When Y3CoSn (P2_1/m) is calculated with r2SCAN meta-GGA, the net moment is 0.41 μB/atom.